Computed values

formula, space group, theory, remark, frequency of the most unstable phonon mode [cm⁻¹], maximum phonon frequency [cm⁻¹], highest LO phonon frequency at Γ [cm⁻¹]
cubic PbZrO3, Pm-3m, r2SCAN, has imaginary modes, -181, 841, 690